First-principles data

- rutile GeO2, V_Ge migration, q=-4: RPA+ on HSE06's orbitals (remark: not checked against measurements) migration energy for a nearest-neighbour jump of 2.87 Å 2.06 eV
- Na(BF4)2 (C2/m): r²SCAN+rVV10 enthalpy of formation -2.8 eV/atom